First-principles data

[AM05] K2CdGeS4 (space group I-4): conventional cell volume (Z = 2) = 439.7 Å³, volume per atom = 27.48 Å³
[r2SCAN] Ag3ZnO2 (space group Pmm2): conventional cell volume = 1048 Å³, number of formula units Z = 12
[rev-vdW-DF2] CaIrSn (space group P4/nmm): conventional cell volume (6 atoms) = 141.0 Å³, volume per atom = 23.50 Å³
[MACE-MPA-0+D3(BJ) (machine-learned potential)] Y2TaNbO8 (space group P2): conventional cell volume (12 atoms) = 149.4 Å³
[r2SCAN] Rh6BeP4 (space group P-43m): conventional cell volume = 159.7 Å³, number of formula units Z = 1
[r2SCAN] Sc5RhAg4 (space group P4/mmm): conventional cell volume = 192.5 Å³, number of formula units Z = 1, volume per atom = 19.25 Å³
[LDA] RbK4AuP2 (space group R-3m): conventional cell volume (hexagonal axes, Z = 3) = 673.2 Å³
[CHGNet 0.3.0 (machine-learned potential)] PtNiAl3 (space group P3m1): conventional cell volume = 75.61 Å³, number of atoms in the cell = 5, volume per atom = 15.12 Å³
[r2SCAN+rVV10] Ba3SbAs (space group P2_1/c): conventional cell volume = 815.2 Å³, number of atoms in the cell = 20
[r2SCAN] ScIn2TaO6 (space group P312): conventional cell volume = 168.4 Å³, number of atoms in the cell = 10
[r2SCAN+rVV10] Hg2Cd2ZnTe5 (space group C2): conventional cell volume = 664.0 Å³, number of atoms in the cell = 20
[PBEsol] BaSnO2Cl2 (space group P4mm): conventional cell volume = 117.9 Å³, number of formula units Z = 1
[PBEsol] CrRh (space group Pm-3m): conventional cell volume = 26.72 Å³, number of atoms in the cell = 2
[r2SCAN+rVV10] Ba3Au2F4 (space group Cmmm): conventional cell volume = 406.3 Å³, number of formula units Z = 2
[PBEsol] InAl2As2Sb (space group Cm): conventional cell volume (12 atoms) = 317.5 Å³, volume per atom = 26.46 Å³
[r2SCAN] CaNb2O4 (space group Cmm2): conventional cell volume (Z = 4) = 352.0 Å³
[HSE06] Cs3RbC4N4 (space group Fmm2): conventional cell volume = 1468 Å³, number of formula units Z = 4
[r2SCAN] Ga7TcSi8O28 (space group P2): conventional cell volume = 460.7 Å³, number of formula units Z = 1, volume per atom = 10.47 Å³
[PBE] rutile-type iridium dioxide: conventional cell volume = 65.02 Å³, number of atoms in the cell = 6
[PET-OMAD-S+D3(BJ) (machine-learned potential)] gamma-H4NBr (space group P4/nmm): conventional cell volume (12 atoms) = 123.1 Å³
[r2SCAN] Ba3Bi3TaO12 (space group R-3m): conventional cell volume (hexagonal axes, 57 atoms) = 914.9 Å³, volume per atom = 16.05 Å³
[PBE] InAl2N2Sb (space group I-4m2): conventional cell volume (12 atoms) = 211.0 Å³, volume per atom = 17.58 Å³
[r2SCAN] YNb5C6 (space group C2/m): conventional cell volume = 284.2 Å³, number of formula units Z = 2
[PBE0] CeIr2 (space group Fd-3m): conventional cell volume = 445.2 Å³, number of atoms in the cell = 24